Crystal	Space group	Theory	Result
orthorhombic SrMg2Au	Cmcm, no. 63	r²SCAN	interband imaginary permittivity ε″ at 3 eV 5.7; interband imaginary permittivity ε″ at 5 eV 2.8
rhombohedral Zn2MnF6	R3, no. 146	r2SCAN+U	electron DOS effective mass 0.31 m_e; electron effective density of states (Nc) at room temperature 4.4e+18 cm^-3; E_CBM(opposite spin) − E_CBM 0.33 eV; hole mass 5.4 m_e; mdh* 10 m_e; effective density of states in the valence band at room temperature 8e+20 cm^-3
Hg2Be4S3Se3	P3m1	SevenNet-0 (machine-learned potential)	min. optical phonon freq. at Γ (imag. as negative) 26.05 cm^-1
triclinic Fe3VSb2(PO4)6	P1, no. 1	r2SCAN+U shifted to the HSE06 gap	computed absorption onset energy minus bandgap 0.06 eV; lowest photon energy with direct absorption coefficient α_dir ≥ 10 μm⁻¹ 4.32 eV; α at 589 nm (direct transitions only) 0.00 per μm; theoretical maximum power conversion efficiency of a 0.5 μm thick solar cell from direct absorption 6.6 %